DFT results

LuSb3O6 [R-3] by r²SCANh => volume of the unit cell (hexagonal axes, Z = 6) 959.4 Å³
PtHf2S4Se2 [C2/m] by HSE06+D3(BJ) => volume of the unit cell 377.5 Å³, number of atoms in the cell 18, volume per atom 20.97 Å³
In3GaTe2SeS [Cm] by PET-OMat-S+D3(BJ) (machine-learned potential) => unit cell volume 493.2 Å³, number of formula units Z 2
Ta2AlYO8 [P2] by SevenNet-0 (machine-learned potential) => cell volume (Z = 1) 142.2 Å³, volume per atom 11.85 Å³